crystal, space group, case, method, remark, result
YMgAlSe4, Imma, "Se vacancy, site 8i at 0.24 0.25 1.0, in the growth that favours it most", r²SCAN+rVV10 with HSE06 band edges, further charges may be stable, formation energy with Fermi level at valence band top (charge +2) -1.02 eV; formation energy with Fermi level at valence band top (charge +1) 0.29 eV; formation energy with Fermi level at valence band top (charge 0) 1.66 eV
triclinic C6H12AgN2O8, "P-1, no. 2", -, r²SCAN+D3(BJ), -, density of states within about 0.4 eV of the Fermi level 0.097 states/eV per atom; shear modulus (Hill average) 7.23 GPa; Young's modulus (Hill average) 19.11 GPa; Poisson's ratio (Hill average) 0.322
tetragonal ordered CdSn0.5Ge0.5P2, "I-4, no. 82", -, r²SCAN with spin–orbit coupling, "The undoped crystal's own electrons and holes change the coefficient by 10 μV/K or more up to 10¹⁸ per cm³ at 900 K, and the second set's often at heavier doping and lower temperature too. Those values hang on the gap, and on giving electrons and holes the same relaxation time. r2SCAN usually makes a gap too narrow. HSE06 gives these bands a gap of 1.44 eV", "undoped Seebeck coefficient (a, 600 K) -555 μV/K; undoped Seebeck coefficient (a, 900 K) -349 μV/K; undoped Seebeck coefficient (c, 600 K) -530 μV/K; undoped Seebeck coefficient (c, 900 K) -334 μV/K"
VMo5B4, P4/m, -, r²SCAN, -, states at the Fermi level 0.44 per eV per atom
orthorhombic HfSnS4, "Pmc2_1, no. 26", -, r²SCAN+D3(BJ), -, volume 23 Å³/atom
monoclinic Ti2MoGe2, "C2/m, no. 12", -, GGA-PBEsol, -, lowest optical phonon at the zone centre (negative if imaginary) 59.85 cm⁻¹
Ca3In2Si3O12 garnet, -, "P-on-Si substitution, at the defect's most favorable μ limit", r²SCAN with HSE06 band edges, further charges may be stable, formation energy with Fermi level at valence band top (charge +1) -3.08 eV; formation energy with Fermi level at valence band top (charge -1) 7.87 eV
tetragonal Pt2AuIn2, "P4/mbm, no. 127", -, r²SCAN, -, interband ε2 (3 eV) 9.3; interband ε2 (5 eV) 7.2
rhombohedral NaLi2Rh3Se6, "R-3, no. 148", using the NaLi2Rh3S6 cell parameters, HSE, -, calculated band gap 1.5 eV
cubic CaCu3O4, "Pm-3n, no. 223", temperature: 300, Boltzmann equation in the hybrid HSE06, without scattering by spins, mean lattice thermal conductivity at 300 K by the Boltzmann equation in HSE06 17.52 W/(m K); lattice thermal conductivity in its worst direction at 300 K by the Boltzmann equation in HSE06 17.52 W/(m K); ratio of the best direction's lattice thermal conductivity to the worst's at 300 K by the Boltzmann equation in HSE06 1.00
WMoSe2S2, P-3m1, at 600 K, r²SCAN+rVV10, -, cubic forces at classical thermal displacements percent of harmonic 17; four phonon percent of heat carrying phonons scattering 7; tunnelling percent of conductivity 0.00
triclinic C20H18N4O4, "P-1, no. 2", -, HSE, -, calculated band gap 3.4 eV
rhombohedral PbSn(BO3)2, "R-3, no. 148", -, r²SCAN, -, net moment 0.0 μB/atom
rhombohedral MgNi3F8, "R-3m, no. 166", -, r²SCAN+U+rVV10, -, bulk over shear modulus 1.69; longitudinal sound speed 4.83 km/s; transverse sound speed 2.78 km/s; mean sound speed 3.08 km/s; Debye temperature 411 K; minimum lattice thermal conductivity 1.2 W/(m K)
trigonal Tm2ZnO2Cl4, "P-3m1, no. 164", -, r²SCAN+D4, 4f levels left out, calculated band gap 5.0 eV
tetragonal K5PtAuO2, "P4/mmm, no. 123", "S-on-O substitution, x_S = 12.5%", HSE, -, calculated widest gap near the Fermi level 0.761 eV; calculated gap between filled and empty levels 0.761 eV
monoclinic Cu3In2GaSe6, "C2, no. 5", -, r²SCAN, -, bulk modulus 64 GPa
trigonal PbCrNbO6, "P-31c, no. 163", -, r²SCAN+U shifted to the HSE06 gap, -, calculated onset above band gap 0.14 eV; onset of direct absorption at 10 per μm 2.42 eV; direct absorption at 589 nm 0.40 per μm; efficiency of an ideal solar cell 0.5 μm thick by direct absorption 18.5 %
orthorhombic RhIr5Al6, "Cmmm, no. 65", -, r²SCAN, -, states at Fermi level with spin-orbit coupling 0.23 per eV per atom; cohesive energy with spin-orbit coupling 5.93 eV/atom
rhombohedral TiZn7, "R-3m, no. 166", -, r²SCAN, -, plasma frequency 4.11 eV; rms Fermi velocity 4.77 ×10⁵ m/s; resistivity times mean free path 15.5 ×10⁻¹⁶ Ω m²; lowest plasma frequency 3.41 eV; highest plasma frequency 4.42 eV; resistivity times mean free path along best axis 13.6 ×10⁻¹⁶ Ω m²
tetragonal Na4OAt2, "I4/mmm, no. 139", -, r²SCAN+rVV10, -, mean electron mass 0.23 m_e
pyrochlore Y2Hf2O7, -, -, r²SCAN, -, rms displacement along one axis at 0 K (Y) 0.042 Å; rms displacement along one axis at 0 K (Hf) 0.028 Å; rms displacement along one axis at 0 K (O) 0.057 Å
monoclinic AgMo(SO4)2, "C2/m, no. 12", -, HSE, -, electronic permittivity 2.94; refractive index 1.71; birefringence 0.047; reflectance below the gap 0.069; electronic polarisability 15.1 Å³ per formula unit
tetragonal CaBiO2I, "I4mm, no. 107", "In-on-Ca substitution, substitution level 1/5", r²SCAN, -, lattice constant a 3.995 Å; lattice constant c 13.42 Å; mean distance from the doped site to its 4 nearest neighbours 2.235 Å; change in volume per atom -0.555 %
trigonal HfZrSnTe6, "P3m1, no. 156", ε_biax = +1.6% in the (11-20) plane, rev-vdW-DF2, -, volume 32 Å³/atom
triclinic K3AlAs2, "P-1, no. 2", "As on the Al site, lattice site 2i, frac. coords [0.43, 0.28, 0.08]", r²SCAN+rVV10 with HSE06 band edges, further charges may be stable, transition level above valence band (0/-2) 1.09 eV; transition level below conduction band (0/-2) 0.07 eV
hexagonal Pt2AsTe, "P-6m2, no. 187", -, r²SCAN, -, interband ε2 (3 eV) 6.2; interband ε2 (5 eV) 9.7
trigonal BaAgIrF6, "P312, no. 149", -, r²SCAN, -, mean electron mass 0.62 m_e
monoclinic CuSH, "P2_1, no. 4", -, r²SCAN+rVV10 shifted to the HSE06 gap, -, refractive index at 589 nm (along b) 2.33; refractive index at 589 nm (nearly perpendicular to the ab plane) 2.38; refractive index at 589 nm (at 6° from a) 2.65
orthorhombic LiInSnSe4, "I2_12_12_1, no. 24", -, HSEsol, -, volume 26 Å³/atom
rhombohedral MgZrN2, "R-3m, no. 166", self-trapped electron, r²SCAN, no self-trapped carrier was found, trapping energy 0.00 eV
Pd7Se4(110) on an Ag3Sn(100) substrate, -, -, r²SCAN+rVV10, -, work of separation 1.94 J/m²; shortest distance across 2.62 Å